Computed values

According to HSE06, MoGeAs (space group No. 12) has a V/N of 17 A^3/atom.